Calculated properties

At the HSE06 level, calcium aluminum silicon nitride [P2$_{1}$] shows a volume of the unit cell of 139.9 Å³ and a number of formula units Z of 2.
At the r2SCAN0 level, RbBa23Sr8O32 [P4/mmm] shows a volume of the unit cell of 1288 Å³, a number of atoms in the cell of 64 and a volume per atom of 20.12 Å³.
At the r2SCAN level, BiCuCl$_{4}$ [I4$_{1}$/a] shows a cell volume (24 atoms) of 558.2 Å³.
At the r2SCAN+D4 level, CuGa$_{2}$O$_{3}$(OH) [P1] shows a unit-cell volume (8 atoms) of 93.52 Å³.
At the WC level, Ga4P2AsSb [P3m1] shows a cell volume V of 185.3 Å³ and a number of atoms in the cell of 8.
According to r2SCAN+D3(BJ), AuBiCl4 [Cmmm] has a unit cell volume (12 atoms) of 342.1 Å³.
According to PBEsol, Ga$_{2}$Al$_{5}$P$_{7}$ [R3m] has a volume of the conventional unit cell (hexagonal axes) of 855.4 Å³ and a number of formula units Z of 3.
At the MS-B86bl level, ZrFe$_{2}$Sn [Fm-3m] shows a unit cell volume of 238.5 Å³, a number of formula units Z of 4 and a volume per atom of 14.91 Å³.
According to PBEsol, IrBiSb [P2$_{1}$/c] has a cell volume of 279.6 Å³ and a number of formula units Z of 4.
At the r2SCAN level, In$_{2}$V$_{2}$O$_{7}$ [C2/m] shows a unit cell volume (22 atoms) of 292.8 Å³.
At the r2SCAN level, MgHg$_{2}$Se$_{3}$ [P6$_{3}$mc] shows a cell volume V (12 atoms) of 341.8 Å³.
At the r2SCAN level, CaB6 [Pm-3m] shows a unit cell volume (Z = 1) of 70.91 Å³.